Computed values

[r2SCAN+U] As1 Mg1 Mn2 O4 (C2/c, no. 15): logarithmic derivative of the magnetic moment with respect to volume = 0.14, bulk modulus under hydrostatic loading = 116 GPa
[hybrid DFT (HSE06)] Ba3MgTa2O9 (P-3m1): calculated bandgap = 4.91 eV
[r2SCAN+rVV10] Br6 K1 Re1 (C2/c, no. 15): unscreened plasma frequency = 0.78 eV, √⟨v_F²⟩ = 1.40 ×10⁵ m/s, ρ0 × λ = 123 ×10⁻¹⁶ Ω m², minimum plasma frequency = 0.36 eV, plasma frequency along the direction where it is highest = 0.99 eV, resistivity–mean free path product along the best axis = 83.9 ×10⁻¹⁶ Ω m²
[r2SCAN+rVV10] Am1 H6 O16 S4 (P-1, no. 2): average volume per atom = 11.6 Å³ per atom
[r2SCAN+rVV10] Cd2 Cu1 Ga1 Te4 (I-4, no. 82), neutral Cd-site vacancy (VCd), Cd-rich limit: E_form = 1.71 eV
[r2SCAN+rVV10] amorphous Zn49Ga25Zr20In6 oxide (remark: a learned potential made the glass; this method failed its lab check; its conductivities tend to be low): 600 K thermal conductivity by the Allen-Feldman (AF) method = 0.947 W/mK
[r2SCAN+rVV10] Sr3InN (Pm-3m): PDOS(EF) of strontium 4d orbitals per eV per atom of Sr = 0.35, PDOS(EF) of indium 5s orbitals per eV per atom of In = 0.018, PDOS(EF) of indium 5p orbitals per eV per atom of In = 1.31, PDOS(EF) of nitrogen 2p orbitals per eV per atom of N = 0.21
[DFT (r2SCAN)] Ir2 Mg1 Si2 (I4/mmm, no. 139): interband imaginary permittivity ε″ at 0.5 eV = 13, interband imaginary permittivity ε″ at 0.75 eV = 19, interband imaginary permittivity ε″ at 1 eV = 17, interband imaginary permittivity ε″ at 1.25 eV = 20, interband imaginary permittivity ε″ at 1.5 eV = 16, interband imaginary permittivity ε″ at 2 eV = 15
[PBEsol + SOC] Hf6NiSb2 (P-62m): Eliashberg coupling constant λ = 0.33, share of the total EPC constant due to the three lowest-frequency phonon branches = 27 %, Tc = 0.00 K, superconducting Tc from anisotropic theory = 0.00 K, Sommerfeld constant γ including the electron-phonon factor (1 + λ) = 17 mJ/(K² mol of formula units), density of states at the Fermi level for both spins = 0.60 per eV per atom
[DFT (r2SCAN)] Ag3 La2 Zn1 (Pmm2, no. 25): unscreened plasma frequency = 3.85 eV, √⟨v_F²⟩ = 4.55 ×10⁵ m/s, ρ0 × λ = 16.8 ×10⁻¹⁶ Ω m², minimum plasma frequency = 3.56 eV, plasma frequency along the direction where it is highest = 4.34 eV, resistivity–mean free path product along the best axis = 13.9 ×10⁻¹⁶ Ω m²
[DFT (r2SCAN)] Al3 Au1 Cu1 Ni1 Zr3 (P-6, no. 174): bulk modulus B = 142 GPa
[LDA (VWN)] H6 Li1 Na2 V1 (Fm-3m, no. 225): electronic DOS in a window of about ±0.2 eV centered on the Fermi energy = 0.643 states/eV per atom, electron spin polarization in an energy window around EF = 100 %, max. atomic spin moment ms = 1.677 μB